Simulation summary

InB3Sb4 [P-4m2, #115] was studied in r2SCAN, where its cell volume V (8 atoms) equals 173.5 Å³ and its volume per atom equals 21.68 Å³.

Ga5PAs4 [R3m, #160] was studied in LDA, where its cell volume (hexagonal axes) equals 660.0 Å³ and its number of formula units Z equals 3.

Cu2Al2Te3Se [C2, #5] was studied in r2SCAN, where its cell volume V equals 413.9 Å³, its number of atoms in the cell equals 16 and its volume per atom equals 25.87 Å³.

InBSbAs [P3m1] was studied in PET-OMat-S (machine-learned potential), where its unit cell volume equals 87.59 Å³, its number of formula units Z equals 1 and its volume per atom equals 21.90 Å³.

Within r2SCAN+rVV10, YNi [P63/mmc] is found to have a cell volume of 81.58 Å³ and a number of formula units Z of 2.

Within PBEsol, TiSi2NbC4 [P3m1, #156] is found to have a conventional cell volume of 94.86 Å³ and a number of atoms in the cell of 8.

Within rev-vdW-DF2, PbTiS3 [R3m, #160] is found to have a volume of the conventional unit cell (hexagonal axes, 15 atoms) of 331.5 Å³.

Within r2SCAN, VCoGa [P6_3/mmc, #194] is found to have a conventional cell volume of 73.26 Å³, a number of formula units Z of 2 and a volume per atom of 12.21 Å³.

K2Pd3Se4 [Fmmm, #69] was studied in PBEsol, where its unit cell volume (Z = 4) equals 897.9 Å³.

Within r2SCANh, LiCu23Ta8Se32 [P-42m, #111] is found to have a conventional cell volume (64 atoms) of 1485 Å³.

Within HSE06, Sc2GeS [I4_1/amd, #141] is found to have a cell volume of 309.8 Å³, a number of formula units Z of 4 and a volume per atom of 19.36 Å³.

double perovskite barium iron molybdenum oxide [Fm-3m, #225] was studied in PBE, where its unit cell volume (40 atoms) equals 540.4 Å³.

Ba2Y2TeSe3H2 [Fmmm] was studied in HSE06, where its cell volume (40 atoms) equals 1103 Å³.

cobaltous sulfide [P4/nmm, #129] was studied in LDA (remark: doubtful), where its unit-cell volume equals 57.56 Å³, its number of formula units Z equals 2 and its volume per atom equals 14.39 Å³.

Within r2SCAN, MnRhSn4 [I422, #97] is found to have a unit cell volume (12 atoms) of 242.2 Å³.

ordered SnS1.25Se0.75 [Cm, #8] was studied in LDA, where its cell volume (24 atoms) equals 565.7 Å³.

Within r2SCAN, YbPt [Pm-3m, #221] is found to have a volume of the conventional unit cell of 40.72 Å³ and a number of atoms in the cell of 2.

BaY2Pd3 [P4/mmm] was studied in r2SCAN, where its volume of the unit cell equals 142.7 Å³, its number of atoms in the cell equals 6 and its volume per atom equals 23.79 Å³.

hcp Al [P63/mmc] was studied in PBEsol (remark: doubtful: the k-mesh, or the interpolation on it, may be too coarse), where its cell volume V (2 atoms) equals 32.63 Å³.

Within r2SCAN+rVV10, Mg2Zn2Se3Te [Cm, #8] is found to have a cell volume of 411.1 Å³, a number of formula units Z of 2 and a volume per atom of 25.70 Å³.

Within r2SCAN, Li3CrMnP2 [Pccm, #49] is found to have a cell volume V (14 atoms) of 199.5 Å³.

Within PET-MAD-S 1.6 (machine-learned potential), Li2TiWO6 [P4/m] is found to have a cell volume V of 105.8 Å³, a number of formula units Z of 1 and a volume per atom of 10.58 Å³.

Within AM05, HfTiCN [P2/m, #10] is found to have a unit cell volume of 85.50 Å³ and a number of formula units Z of 2.

Within TM, Zr6PdGa [Pm-3] is found to have a cell volume V (Z = 1) of 161.7 Å³.

Within optB86b-vdW, rock-salt CaTe [Fm-3m] is found to have a cell volume V (8 atoms) of 254.2 Å³ and a volume per atom of 31.77 Å³.

Within HSE06, Pt6CdAg3 [Pm, #6] is found to have a volume of the conventional unit cell of 159.9 Å³, a number of formula units Z of 1 and a volume per atom of 15.99 Å³.

Within SevenNet-0 (machine-learned potential), Eu3GaO [Pm-3m, #221] is found to have a cell volume (5 atoms) of 122.4 Å³.

wurtzite zinc monoxide was studied in PBEsol, where its volume of the conventional unit cell (4 atoms) equals 47.16 Å³ and its volume per atom equals 11.79 Å³.

Within r2SCAN, SrPd6Ge4 [P-6m2, #187] is found to have a unit cell volume of 184.8 Å³ and a number of formula units Z of 1.

MnCo3 [P6_3/mmc, #194] was studied in PBEsol (remark: doubtful: the run may have ended in a false, metastable or unconverged electronic or spin state), where its cell volume (8 atoms) equals 79.87 Å³.

Within LAK, AuSn8Sb [C222, #21] is found to have a unit-cell volume of 617.2 Å³ and a number of atoms in the cell of 20.

tetraindium triselenide [Pnnm, #58] was studied in revPBE, where its cell volume V equals 871.6 Å³ and its number of formula units Z equals 4.